Computed values

We ran r2SCAN meta-GGA on Pt2CuSi2 [P-3m1] and found that its cell volume is 74.85 Å³ and its number of formula units Z is 1. When Hf$_{2}$ZrGe$_{2}$ [P4/mbm] is calculated with r2SCAN meta-GGA, the volume of the conventional unit cell is 380.2 Å³ and the number of atoms in the cell is 20. When Ta$_{6}$CN$_{2}$ [P$\bar{3}$1m] is calculated with DFT (PBE), the unit cell volume (9 atoms) is 122.7 Å³. We ran PBEsol+D3(BJ) on zinc-blende InP [F-43m] and found that its cell volume V is 197.0 Å³ and its number of formula units Z is 4. We ran r2SCAN+D3(BJ) on Tl2Ga2Se3Te [R3m] and found that its cell volume V (hexagonal axes) is 697.4 Å³ and its number of formula units Z is 3. When ZrMn$_{4}$Al$_{8}$ [I4/mmm] is calculated with BLYP, the cell volume (26 atoms) is 384.2 Å³ and the volume per atom is 14.78 Å³. We ran DFT (PBEsol) on Zr3Bi2Sb [Cmcm] and found that its unit-cell volume (24 atoms) is 573.9 Å³ and its volume per atom is 23.91 Å³. We ran vdW-DF-cx on RuI3 [R-3] and found that its unit cell volume (hexagonal axes) is 748.0 Å³, its number of atoms in the cell is 24 and its volume per atom is 31.17 Å³. We ran r2SCAN+rVV10 on GeV3OS4 [C2/m] and found that its unit cell volume (72 atoms) is 1148 Å³. When RbDyGeBr$_{6}$ [P312] is calculated with r2SCAN+rVV10, the unit cell volume (9 atoms) is 326.6 Å³ and the volume per atom is 36.29 Å³. We ran DFT (PBEsol) on Fr$_{2}$ScInI$_{6}$ [Fm$\bar{3}$m] and found that its unit cell volume is 1802 Å³ and its number of atoms in the cell is 40. When ScNbSi [P4/nmm] is calculated with revTPSS, the unit cell volume is 109.8 Å³, the number of atoms in the cell is 6 and the volume per atom is 18.30 Å³. When KAuBa$_{2}$Sb$_{2}$ [P$\bar{6}$m2] is calculated with SevenNet-l3i5 (machine-learned potential), the volume of the unit cell is 443.7 Å³ and the number of formula units Z is 2. When HfCo$_{2}$Si$_{2}$ [I4/mmm] is calculated with PET-OMat-S (machine-learned potential), the volume of the unit cell (10 atoms) is 133.6 Å³. When GaS [P63mc] is calculated with DFT-LDA, the unit cell volume is 332.4 Å³ and the number of atoms in the cell is 16. We ran r2SCANh on δ′-LiAl3 [Pm-3m] and found that its unit-cell volume (Z = 1) is 64.04 Å³. When MgZn2Se2S [Cmc21] is calculated with r2SCAN+rVV10, the unit cell volume (Z = 4) is 540.2 Å³. We ran r2SCAN meta-GGA on Y2IrCu3Ge4 [P-4m2] and found that its unit cell volume (Z = 1) is 169.8 Å³. We ran HISS+SOC on MgTaRu$_{2}$ [P4/mmm] and found that its unit cell volume (Z = 1) is 60.44 Å³. When Hf$_{4}$ZnAlC$_{2}$ [P$\bar{6}$m2] is calculated with DFT (PBEsol), the cell volume (Z = 1) is 128.9 Å³. When Pb$_{2}$HfTiO$_{6}$ [R3m] is calculated with PBE+U, the volume of the conventional unit cell (hexagonal axes, 30 atoms) is 410.6 Å³ and the volume per atom is 13.69 Å³. When rhombohedral LaOF is calculated with DFT (PBE), the cell volume V (hexagonal axes) is 294.9 Å³ and the number of atoms in the cell is 18. When GdNi [Cmcm] is calculated with r2SCAN0, the volume of the unit cell (8 atoms) is 163.9 Å³. When Pb$_{3}$HfSn$_{2}$S$_{9}$ [Cmmm] is calculated with PET-OMat-S (machine-learned potential), the unit-cell volume is 781.3 Å³ and the number of formula units Z is 2.